First-principles data

monoclinic Br2 Ge3 La3 (C2/m) by r2SCAN+rVV10 → resistivity–mean free path product along the worst axis 259 ×10⁻¹⁶ Ω m²
tetragonal Rh1 V2 W1 (P4/mmm), in the Ti<sub>2</sub>WRh lattice by GGA-PBEsol → intrinsic resistivity at 300 K 75.6 μΩ·cm
monoclinic Cd1 Mg1 O7 Zn5 (Cm) by HSE → softest optical mode frequency at q = 0 (negative if unstable) 52.44 cm-1
AlAs–Al<sub>0.25</sub>Ga<sub>0.75</sub>As heterointerface, pseudomorphic on GaAs(110) by HSE06 + SOC → CBM of Al<sub>0.25</sub>Ga<sub>0.75</sub>As relative to AlAs 0.091 eV, VBM of AlAs relative to Al<sub>0.25</sub>Ga<sub>0.75</sub>As -0.436 eV, theoretical band gap E<sub>g</sub> of AlAs 1.969 eV, theoretical band gap E<sub>g</sub> of Al<sub>0.25</sub>Ga<sub>0.75</sub>As 1.624 eV
orthorhombic Ac1 H1 Sn1 (Cmcm), tin-119 Mössbauer spectra by r²SCAN → chemical isomer shift of tin relative to SnO<sub>2</sub> or CaSnO<sub>3</sub> 1.98 mm/s, quadrupole splitting ΔE<sub>Q</sub> of Sn 1.42 mm/s, principal component of the electric field gradient at the tin site -16.7 ×10²¹ V/m², asymmetry parameter η of the Sn EFG tensor 0.44
monoclinic Ca2 O6 Pt1 Sn1 (P2<sub>1</sub>/c), nitrogen on the oxygen site, Wyckoff position 4e at (0.14, 0.2, 0.45) by r2SCAN with HSE06 band edges → zero-phonon line for hole capture in charge state -1 1.85 eV, relaxation energy E<sub>rel</sub> (hole capture, initial charge -1) 0.56 eV, average phonon energy for hole capture in charge state -1 54 meV, lower bound on the electron–phonon coupling strength (Huang–Rhys S) for hole capture at defect charge -1 10.4, classical NMP hole-capture barrier (initial charge state -1) 0.75 eV, E<sub>em</sub> (radiative h⁺ capture, initial charge -1) 1.29 eV
monoclinic Ag1 Ba2 Pt1 (P2<sub>1</sub>/m) by r²SCAN → C<sub>46</sub> -0.7 GPa
a-Hf<sub>0.8</sub>Ca<sub>0.2</sub>O<sub>1.8</sub> deposited on 4H-SiC by r²SCAN (remark: a learned potential made the glass) → density of the insulating layer 7.705 g/cm3, ε<sub>∞</sub> of the gate dielectric 3.815
Y2Co2Pd (I4/mmm), double counting: fixed, bands: r2scan, kelvin: 600 by r2SCAN+DMFT at 600 K with a fixed double counting, paramagnetic → band gap of the paramagnetic state from DMFT 0.0 eV, largest long-lived local moment of the paramagnet along a single axis from dynamical mean-field theory 0.77 μB, largest equal-time local moment along one axis in DMFT 1.54 μB
tetragonal Cu1 Nb4 Si1 (P4/mcc) by r²SCAN → calculated density 7.93 g/cm3, decomposition energy ΔE<sub>d</sub> (compound minus competing phases) 52 meV/atom, atomisation energy per atom 6.00 eV per atom, DOS at the Fermi level 0.85 per eV per atom
YPt (P63/mmc) by HSE → softest optical mode frequency at q = 0 (negative if unstable) 103.7 cm-1
rhombohedral Co1 Na3 S8 Sn3 (R-3m) by HSE (remark: HSE06's gap comes out well under the semilocal one, so its electrons may have settled in another state) → theoretical E<sub>g</sub> 0.00 eV
tetragonal Cr3 Pt1 V4 (P4/mmm) by r²SCAN → normalized volume derivative of the magnetic moment, (V/M)(dM/dV) 3.80, B 147 GPa
trigonal As2 Ca1 Zn2 (P-3m1) by HSE06 + SOC → 600 K conductivity-to-relaxation-time ratio (undoped) 6.5e-05 ×10¹⁸ per Ω m s, 900 K conductivity-to-relaxation-time ratio (undoped) 0.0062 ×10¹⁸ per Ω m s
monoclinic Ba4 Ca3 Sr2 (C2/m) by r²SCAN → C<sub>11</sub> 24.9 GPa, C<sub>12</sub> 10.3 GPa, C<sub>13</sub> -1.9 GPa, C<sub>22</sub> 16.8 GPa, C<sub>23</sub> 8.0 GPa, C<sub>33</sub> 22.5 GPa
La2ON (P-3m1) by r²SCAN → PDOS(E<sub>F</sub>) of lanthanum 5d orbitals per eV per atom of La 0.68, PDOS(E<sub>F</sub>) of lanthanum 4f orbitals per eV per atom of La 0.098, PDOS(E<sub>F</sub>) of oxygen 2p orbitals per eV per atom of O 0.039, PDOS(E<sub>F</sub>) of nitrogen 2p orbitals per eV per atom of N 0.047